DFT (r2SCAN) gives CaFeOSe in Cmc21 (temperature: 300 K) a frequency below which heat is carried in 100 nm grains (50%) of 64 cm-1 and a frequency below which heat is carried in 100 nm grains (90%) of 160 cm-1.
PBEsol+DMFT predicts that a (001) slab of Cr3Co (approx. thickness: 8 Å, orientation: {110} (parent cubic basis), substitution: Fe for outermost Co) has a largest lasting moment of a d shell in the paramagnet of 1.198 μB, a largest instantaneous moment of a d shell of 2.489 μB and a mass enhancement of the quasiparticles of 1.999.
DFT (r2SCAN) predicts that Th6AsP2S3 in C2/m has an electrons per atom (filled shells, Th 6d) of 2.7, an electrons per atom (filled shells, Th 5f) of 0.6, a band centre from the Fermi level (filled shells, Th 5f) of -1.98 eV, an electrons per atom (filled shells, As 4s) of 1.4, a band centre from the Fermi level (filled shells, As 4s) of -11.16 eV and an electrons per atom (filled shells, As 4p) of 3.6.
r2SCAN+U gives SrFeIrO6 in P312 a shear modulus of 41.6 GPa, a Young's modulus of 110 GPa, a Poisson ratio of 0.32, a density of 5.85 g/cm³, a hydrostatic bulk modulus of 94.0 GPa and a universal anisotropy index of 1.0.
DFT (r2SCAN) gives PdCu6Au12 in R-3 a states at the Fermi level per eV per atom of its element (Pd 4d) of 0.39, a states at the Fermi level per eV per atom of its element (Cu 3d) of 0.096 and a states at the Fermi level per eV per atom of its element (Au 5d) of 0.087.
DFT (PBEsol) gives Cd3SbCl3 in Pm a formation energy of -0.65 eV per atom.
DFT (r2SCAN) predicts that Lu3BiO3 in C2/m has a hole mass (along b) of 0.094 m_e, a hole mass (at 13° from the normal to the ab plane) of 1.7 m_e and a hole mass (at 13° from a) of 15 m_e.
DFT (r2SCAN) predicts that Mg on Hf's site next to Si on Hf's site in HfZrO4 in Pc (an ordered alloy) has a binding energy (positive if they attract) (Mg_Hf(-2) + Si_Hf(0) → Mg_Hf–Si_Hf(-2)) of 0.54 eV.
PBEsol+D3(BJ) predicts that Sr2Zn3Al5 in P-4m2 ((110) in-plane biaxial strain of +3%, no out-of-plane cell relaxation) (remark: doubtful) has a density of states within about 0.2 eV of the Fermi level of 0.378 states/eV per atom.
r2SCAN+rVV10 gives PdSe2Cl6 in C2/c a field gradient Vzz (Se) of -64.9 ×10²¹ V/m² and a field gradient's asymmetry (Se) of 0.24.
r2SCAN+U gives NiIrSbO6 in P42nm a mean phonon frequency (Ni) of 245 cm-1, a mean phonon frequency (Ir) of 211 cm-1, a mean phonon frequency (Sb) of 227 cm-1 and a mean phonon frequency (O) of 489 cm-1.
DFT (r2SCAN) predicts that InZrNCl in P-3m1 has a volume of 22.7 Å³ per atom.
r2SCAN+rVV10 with HSE06 band edges predicts that a Mo_i center in molybdite (MoO3) (equilibrated with the crystal's decomposition phases) (remark: further charges may be stable) has a formation energy with Fermi level at valence band top (charge 0) of 5.33 eV.
DFT (r2SCAN) gives CeHf3O8 in P1 (remark: signs depend on the cell's orientation) a Pockels coefficient (r32) of -6.35 pm/V, a Pockels coefficient (r22) of 5.60 pm/V, a Pockels coefficient (r12) of -3.55 pm/V, a Pockels coefficient (r11) of -3.07 pm/V, a Pockels coefficient (r33) of 2.49 pm/V and a Pockels coefficient (r43) of -2.29 pm/V.
DFT (r2SCAN) gives Ag2Au3Al2 in C2/m a mean Bader charge (Ag) of -0.11 e, a mean Bader charge (Au) of -1.10 e and a mean Bader charge (Al) of 1.75 e.
r2SCAN with HSE06 band edges gives Si vacancy in BaBe2Si2O7 in Pmn21 (in the growth that favours it most) (remark: further charges may be stable) a formation energy with Fermi level in mid gap of 4.46 eV.
DFT (r2SCAN) gives Pd3Ag2Au3 in Immm a states at the Fermi level per eV per atom of its element (Pd 4d) of 0.24, a states at the Fermi level per eV per atom of its element (Ag 4d) of 0.031 and a states at the Fermi level per eV per atom of its element (Au 5d) of 0.074.
DFT (r2SCAN) gives BaZnPF in P4/nmm (remark: without LO-TO splitting) a highest zone-center phonon of 320 cm⁻¹.
DFT (r2SCAN) gives La2RuAl3 in P63/mmc a permittivity at 633 nm (ε1) of 4.4 and a permittivity at 633 nm (ε2) of 26.
PET-OMAD-S+D3(BJ) (machine-learned potential) gives ScAl5N6 in P31m a lowest optical phonon at the zone centre (negative if imaginary) of 218.5 cm⁻¹, a mean lattice thermal conductivity at 300 K of 80.52 W/(m K), a lattice thermal conductivity across the c axis at 300 K of 76.20 W/(m K), a lattice thermal conductivity along the c axis at 300 K of 89.17 W/(m K) and a mean lattice thermal conductivity at 300 K with a single isotope of each element of 80.58 W/(m K).
MACE-MPA-0 (machine-learned potential) predicts that a (1 1 0) slab of VMn2Co in Fm-3m (8.0 Å thick) has a surface energy of 2.26 J/m².
DFT (r2SCAN) gives TiTa2W3 in P4/mmm a states at the Fermi level per eV per atom of its element (Ti 3d) of 1.10, a states at the Fermi level per eV per atom of its element (Ta 5d) of 0.59 and a states at the Fermi level per eV per atom of its element (W 5d) of 1.03.
r2SCAN + spin-orbit coupling gives mobile holes (h⁺) in scheelite SrWO4 in I41/a a Seebeck coefficient at 300 K (doping 1e+18 per cm³) of 695 μV/K, a Seebeck coefficient at 300 K (doping 1e+19 per cm³) of 498 μV/K, a Seebeck coefficient at 300 K (doping 1e+20 per cm³) of 308 μV/K and a Seebeck coefficient at 300 K (doping 1e+21 per cm³) of 156 μV/K.
hybrid DFT (HSE06) gives Au6AlBi in P4/mmm a calculated band gap with spin-orbit coupling of 0.00 eV.